First-principles data

C$_{2}$SiZr (#186) by PBE -> unit-cell volume (Z = 2) 108.0 Å³, volume per atom 13.50 Å³
AlAs$_{4}$Ga$_{2}$In (#160) by PBEsol -> unit cell volume (hexagonal axes) 577.4 Å³, number of atoms in the cell 24, volume per atom 24.06 Å³